trigonal SrSiTeO6 in P-31c, No. 163
functional: r2SCAN
shear modulus: 63.7 GPa
Young's modulus: 163 GPa
Poisson ratio: 0.28
density: 4.88 g/cm³
hydrostatic bulk modulus: 112 GPa
universal anisotropy index: 1.3

triclinic VNiO3 in P-1, No. 2
functional: r²SCAN+U
shear modulus: 91.8 GPa
Young's modulus: 238 GPa
Poisson ratio: 0.30
density: 5.33 g/cm³
hydrostatic bulk modulus: 197 GPa
universal anisotropy index: 0.09

rhombohedral Bi2Au9La in R-3m, No. 166
functional: r2SCAN
shear modulus: 20.3 GPa
Young's modulus: 57.5 GPa
Poisson ratio: 0.41
density: 15.1 g/cm³
hydrostatic bulk modulus: 112 GPa
universal anisotropy index: 0.56

monoclinic Cr2Mo3V4 in C2/m, No. 12
functional: r2SCAN
shear modulus: 72.8 GPa
Young's modulus: 198 GPa
Poisson ratio: 0.36
density: 8.11 g/cm³
hydrostatic bulk modulus: 237 GPa
universal anisotropy index: 1.3

cubic Cr4ZnSe8 in F-43m, No. 216
functional: r2SCAN
shear modulus: 28.5 GPa
Young's modulus: 73.4 GPa
Poisson ratio: 0.29
density: 5.45 g/cm³
hydrostatic bulk modulus: 57.2 GPa
universal anisotropy index: 0.18

Cs8Cu16IrV7Se32 in P1
functional: r²SCAN+rVV10
shear modulus: 9 GPa
Young's modulus: 24 GPa

hexagonal Ga5CrTa12C6 in P-62m, No. 189
functional: PBEsol
shear modulus: 124 GPa
Young's modulus: 311 GPa

orthorhombic NbCa2O3N in Cmc21, No. 36
functional: r2SCAN
shear modulus: 50.6 GPa
Young's modulus: 132 GPa
Poisson ratio: 0.30
density: 3.95 g/cm³
hydrostatic bulk modulus: 107 GPa
universal anisotropy index: 0.81